Simulation summary

BaPt₂Zn₂ (I4/mmm) / phonons alone in r2SCAN, at 300 K / electron mean free path λ at 300 K (r2SCAN): 12.0 nm
Li₄MgInSn₄ (P4/mmm) / phonons alone in r2SCAN, at 300 K / electron mean free path λ at 300 K (r2SCAN): 10.1 nm
Ti₂GaN MAX phase / phonons alone in r2SCAN, at 300 K / electron mean free path λ at 300 K (r2SCAN): 7.7 nm
YbOs₂P₂ (I4/mmm) / phonons alone in r2SCAN, at 300 K / electron mean free path λ at 300 K (r2SCAN): 12.9 nm
ZrZnGa₂ (P4/mmm) / phonons alone in r2SCAN, at 300 K / electron mean free path λ at 300 K (r2SCAN): 18.9 nm
Li₂Ir (P6/mmm) / phonons alone in r2SCAN, at 300 K / electron mean free path λ at 300 K (r2SCAN): 34.6 nm